First-principles data

formula; space group; system; method; remark; result
VRbCs₂OF₅; #107; -; r2SCAN+U shifted to the HSE06 gap; -; "no(589 nm) 1.53; refractive index at 589 nm for light polarized along c 1.66"
U₂SmK₃S₆; #12; -; HSE06; 4f levels left out; calculated band-gap energy 0.74 eV
Cmce BaB2Se6(001) on F-43m ZnSe(110); -; -; r2SCAN+rVV10; -; "separation work 0.223 J m-2; shortest nearest-neighbour distance across the interface 3.54 angstrom; interface dipole Δ -0.0157 eV"
Zr5N6; C2/m; (021) surface; r2SCAN; -; r²SCAN adsorption energy of H -0.76 eV
CdZnTe₂(100) [zincblende (110)]/YF₃(010) junction; -; -; r2SCAN+rVV10 with HSE06 band edges; -; "hole barrier from the film into the substrate 5.57 eV; electron barrier from the substrate into the film -3.22 eV"
BeHgSe₂; #115; -; r2SCAN; -; "electron density-of-states effective mass 0.12 m_e; effective density of states at the conduction band edge at 300 K 1e+18 cm⁻³; splitting between the lowest and second-lowest conduction bands 2.38 eV; effective mass of holes 0.60 m_e; hole DOS effective mass 1.2 m_e; effective valence band density of states (300 K) 3.2e+19 cm⁻³"
CuBi₂AgO₂Se₂; #115; free holes; HSE06 with spin–orbit coupling; -; maximum power factor divided by relaxation time at 300 K with a Seebeck coefficient magnitude of at least 100 μV/K 26 ×10¹⁰ W/(m K² s)
In₂Mg₂CaSr; #164; -; r2SCAN; -; DOS(EF) 0.42 per eV per atom